- Ca<sub>2</sub>CoZnC (space group P4/mmm, no. 123): r2SCAN meta-GGA electric field gradient V<sub>zz</sub> at Ca -5.94 ×10²¹ V/m², EFG asymmetry parameter η at the Ca site 0.00, absolute value of eQV_zz/h at the calcium nucleus 5.86 MHz, highest pure quadrupole resonance frequency of calcium 1.26 MHz, electric field gradient V<sub>zz</sub> at Co -9.75 ×10²¹ V/m², EFG asymmetry parameter η at the Co site 0.02
- Rb<sub>3</sub>(CO<sub>3</sub>)F (space group R-3c, no. 167): r2SCAN meta-GGA CBM effective mass 0.53 mₑ
- BiZrTaO<sub>6</sub> (space group P-31c, no. 163): HSE06 hybrid DFT calculated energy gap 3.50 eV
- barium indate (space group P4/mmm, no. 123): r2SCAN meta-GGA pressure derivative of the band gap 9.7 meV/GPa, calculated volume deformation potential of the band gap a<sub>V</sub> -1.01 eV, calculated logarithmic volume derivative of the minimum direct bandgap -3.66 eV, bulk modulus of elasticity 104 GPa
- Mg<sub>3</sub>CdO<sub>4</sub> (space group Pmmm, no. 47), +0.75% uniaxial strain along [100]: DFT-LDA average high-frequency dielectric constant 3.880, polarization-averaged long-wavelength refractive index 1.970
- Ca<sub>6</sub>In<sub>2</sub>NF (space group Fm-3m, no. 225): r2SCAN meta-GGA imaginary dielectric function ε<sub>2</sub> (interband only) at 0.5 eV 2.5, imaginary dielectric function ε<sub>2</sub> (interband only) at 0.75 eV 1.1, imaginary dielectric function ε<sub>2</sub> (interband only) at 1 eV 0.78, imaginary dielectric function ε<sub>2</sub> (interband only) at 1.25 eV 0.95, imaginary dielectric function ε<sub>2</sub> (interband only) at 1.5 eV 2.0, imaginary dielectric function ε<sub>2</sub> (interband only) at 2 eV 6.4
- CsSnGaF6 (space group P1): DFT (PBEsol) min. optical phonon freq. at Γ (imag. as negative) 44.27 cm⁻¹, average high-frequency dielectric constant 2.509, polarization-averaged long-wavelength refractive index 1.584
- Fe<sub>2</sub>CoPt (space group P4/mmm, no. 123): r2SCAN meta-GGA net spin moment 0.00 μB/atom
- RuGa<sub>2</sub> (space group Fddd, no. 70), -0.5% biaxial strain in the (001) plane: HSE06 hybrid DFT calculated energy gap 0.57 eV; vs lab value: unstrained RuGa2 (Fddd): band gap 0.42 eV (thermal gap)
- HfMoIr<sub>6</sub> (space group P4/mmm, no. 123): r2SCAN meta-GGA average Bader volume per Hf atom 10.8 Å3, average Bader volume per Mo atom 11.6 Å3, average Bader volume per Ir atom 16.1 Å3
- sodium hexathiohypodiphosphate (space group C2/m, no. 12): r2SCAN meta-GGA first-neighbor distance r(P–S) 2.03 Å, first-neighbor distance r(Na–S) 2.85 Å
- AlZrTe<sub>3</sub> (space group R3m, no. 160): r2SCAN+D4 ΔH<sub>f</sub> -0.74 eV per atom